r2SCAN meta-GGA run on AlPd3Sr2Si4 in P-4m2, #115 finished: energy above the hull (EAH) = 51 meV/atom, crystal binding energy relative to isolated atoms = 4.49 eV atom⁻¹, DOS(EF) = 0.34 per eV per atom, γ_band = 8.1 mJ/(mol K²), calculated density = 5.64 g/cm3
r2SCAN meta-GGA run on CaCu6Ga12 in R-3m finished: energy above the hull (EAH) = 124 meV/atom, crystal binding energy relative to isolated atoms = 3.20 eV atom⁻¹, DOS(EF) = 0.27 per eV per atom, γ_band = 12.3 mJ/(mol K²), calculated density = 6.79 g/cm3